{"compound": "WMo2Co2", "space_group": "I4mm", "method": "SevenNet-l3i5 (machine-learned potential)", "unit cell volume (10 atoms) [Å³]": 139.0}
{"compound": "orthorhombic AlC₄Hf₂Ti", "space_group": "Pmmm", "method": "vdW-DF2", "unit cell volume [Å³]": 96.78, "number of formula units Z": 1}
{"compound": "trigonal F₆KTiTl", "space_group": "P3m1", "method": "DFT (r2SCAN)", "unit cell volume [Å³]": 138.4, "number of atoms in the cell": 9, "volume per atom [Å³]": 15.38}
{"compound": "InGaS2", "space_group": "Pmn21", "method": "PET-MAD-S 1.6 (machine-learned potential)", "remark": "doubtful: it relaxed to a cell whose proportions differ from the given one's by over 8%", "unit cell volume [Å³]": 185.8, "number of atoms in the cell": 8}
{"compound": "orthorhombic BaLa₂NiO₅", "space_group": "Immm", "method": "r²SCAN+U", "unit cell volume [Å³]": 278.3, "number of atoms in the cell": 18}
{"compound": "monoclinic Fe₃O₁₄P₄Zn", "space_group": "P2₁/c", "method": "r²SCAN+U", "unit cell volume [Å³]": 476.1, "number of atoms in the cell": 44}
{"compound": "monoclinic Pd₂SSe₂Te", "space_group": "P2₁", "method": "DFT (PBE)", "remark": "doubtful: it relaxed to a cell whose proportions differ from the given one's by over 8%", "unit cell volume (12 atoms) [Å³]": 315.5}
{"compound": "monoclinic BaMoO₈V₂", "space_group": "C2/m", "method": "SevenNet-0 (machine-learned potential)", "unit cell volume [Å³]": 408.1, "number of formula units Z": 2, "volume per atom [Å³]": 17.00}
{"compound": "Fe2Ga3", "space_group": "P-3m1", "method": "DFT (r2SCAN)", "unit cell volume [Å³]": 73.81, "number of formula units Z": 1}
{"compound": "tetragonal Ag₂BaGe₂", "space_group": "I4/mmm", "method": "DFT (r2SCAN)", "unit cell volume (10 atoms) [Å³]": 229.9}
{"compound": "tetragonal Au₈NbTa", "space_group": "P4/m", "method": "DFT (r2SCAN)", "unit cell volume (10 atoms) [Å³]": 173.5}
{"compound": "rhombohedral CdHfO₃", "space_group": "R3c", "method": "SevenNet-0+D3(BJ) (machine-learned potential)", "unit cell volume (hexagonal axes, Z = 6) [Å³]": 386.1, "volume per atom [Å³]": 12.87}